First-principles data

DFT (PBEsol) run on monoclinic Pb₆S₅Te [C2/m] finished: θ_D^el = 214.2 K
PET-OMat-S (machine-learned potential) run on trigonal Ga₂Al₂N₃P [P3m1], +1.6% biaxial strain in the (0001) plane, other dimensions held (remark: without LO-TO splitting) finished: highest-frequency Γ mode without LO–TO splitting = 694 cm^-1
HISS+SOC run on tetragonal yttrium zirconium titanium germanide YZr₄TiGe₄ [P4/m] finished: theoretical E_gap = 0.00 eV
r2SCAN+rVV10 run on monoclinic KGeVTe₃ [P2₁/m] finished: electric field gradient (EFG) V_zz at potassium nuclei = -1.08 ×10²¹ V/m², η_Q(K) = 0.16, absolute value of the nuclear quadrupole coupling constant of potassium = 1.57 MHz, frequency of the uppermost K NQR line = 0.791 MHz, electric field gradient (EFG) V_zz at germanium nuclei = -7.28 ×10²¹ V/m², η_Q(Ge) = 0.14
hybrid DFT (HSE06) run on orthorhombic Ta-Ru-Ag-Ni compound TaRuAgNi [Pmmm] (remark: doubtful: it includes the strain energy of another functional's geometry) finished: enthalpy of formation = -0.02 eV per atom
hybrid DFT (HSE06) run on monoclinic rubidium potassium thallium chloride Rb₃K₂TlCl₆ [C2/m] finished: theoretical E_gap = 5.18 eV
hybrid DFT (HSE06) run on K27Li5Si32 [R3] finished: theoretical E_gap = 2.12 eV
hybrid DFT (HSE06) run on monoclinic Cs₂MoCl₄F₂ [C2/m] finished: theoretical E_gap = 2.02 eV
RPA+ on HSE06's orbitals run on rock-salt LiCl, Li vacancy migration, 1- charge state finished: E_m (shortest jump, 3.61 Å) = 0.43 eV
DFT (r2SCAN) run on trigonal Pb₃Sn₃S₂Se₄ [P3̄m1] finished: elastic tensor component C44 = 46.60 GPa, Poisson's ratio ν_H in the Hill approximation = 0.260, polycrystalline longitudinal sound velocity = 3.715 km s⁻¹, aggregate shear-wave velocity V_S = 2.117 km s⁻¹, θ_D^el = 232.2 K
DFT (r2SCAN) run on tetragonal lithium iron phosphide LiFeP [P4/nmm] finished: avg. Bader vol. (Li) = 3.6 Å³, avg. Bader vol. (Fe) = 11.7 Å³, avg. Bader vol. (P) = 26.6 Å³
DFT (r2SCAN) run on Rh6Sn5Bi [P31m], (0001) surface finished: surface energy σ = 1.14 J/m^2
DFT (r2SCAN) run on tetragonal lanthanum palladium germanide La₃Pd₇Ge₂ [I4/mmm] finished: absorption cross section per unit volume of a small sphere in water from 400 to 700 nm = 15 μm²/μm³, absorption cross section per unit volume of a small sphere in water from 700 to 1350 nm = 6.4 μm²/μm³
DFT (r2SCAN) run on tetragonal Mg-Zn-In compound Mg₂ZnIn [P4/mmm] finished: density = 4.72 g/cm3
DFT (r2SCAN) run on tetragonal La-Sc-In compound LaScIn(100) surface [P4/nmm], 9.4 Å film (remark: doubtful: the cells may differ in a second way, such as a distortion that only some of them made, so their differences needn't come from the stated change) finished: surface energy σ = 1.05 J/m^2
r2SCAN+rVV10 run on film of Fm3̄m platinum(110) on Fm3̄m Co₂FeSi(110) finished: work of separation per unit area = 4.83 J/m^2, minimum distance across the interface d_min = 2.40 Å, interfacial contact potential = 0.476 eV